1. orthorhombic perovskite O₃ScTb: optB86b-vdW conventional cell volume 246.0 Å³, number of atoms in the cell 20
2. cadmium ferrite (CdFe₂O₄): HSE06+D3 conventional cell volume 650.2 Å³, number of atoms in the cell 56
3. triclinic CdGaInS₂Te₂ [P1]: PBEsol conventional cell volume (Z = 1) 196.4 Å³, volume per atom 28.06 Å³
4. monoclinic Be₂PSb₃Si₂ [C2]: mBEEF conventional cell volume 354.0 Å³, number of formula units Z 2, volume per atom 22.13 Å³